cubic TaN(100)/monoclinic Sc₂Si₂O₇(010) by r2SCAN+rVV10 (remark: this method failed a lab check: work of separation) -> work of separation 2.07 J/m²
Sr₃SiS₄ in Pmmm, orthorhombic by AFQMC on cohesion (against r2SCAN) -> correction by AFQMC to the cohesive energy 0.03 eV per atom